Simulation summary

ordered MgSe$_{0.75}$S$_{0.25}$ [P-43m, cubic] | PET-OMat-S (machine-learned potential) | volume of the conventional unit cell (8 atoms) 207.6 Å³ | volume per atom 25.95 Å³
Mg$_2$GeSiN$_4$ [Pc, monoclinic] | PET-OMat-S (machine-learned potential) | cell volume V (16 atoms) 183.3 Å³